Calculated properties

## tetragonal F6KSb (P42/mcm), electrons as charge carriers
HSE06 with spin–orbit coupling results
S at carrier concentration 1e+18 cm⁻³ and T = 300 K: -471 uV/K
S at carrier concentration 1e+19 cm⁻³ and T = 300 K: -276 uV/K
S at carrier concentration 1e+20 cm⁻³ and T = 300 K: -108 uV/K

## Ag2HgS4Sn (I-42m), mobile holes (h⁺)
r2SCAN with spin–orbit coupling results
remark: The undoped crystal's own electrons and holes change the coefficient by 10 μV/K or more up to 10¹⁹ per cm³ at 600 K and up to 10²⁰ at 900 K, and the second set's often at heavier doping and lower temperature too. Those values, of which some even have their sign reversed, hang on the gap, and on giving electrons and holes the same relaxation time. r2SCAN usually makes a gap too narrow. HSE06 gives these bands a gap of 0.96 eV
S at carrier concentration 1e+18 cm⁻³ and T = 300 K: 532 uV/K
S at carrier concentration 1e+19 cm⁻³ and T = 300 K: 344 uV/K
S at carrier concentration 1e+20 cm⁻³ and T = 300 K: 176 uV/K
S at carrier concentration 1e+21 cm⁻³ and T = 300 K: 73 uV/K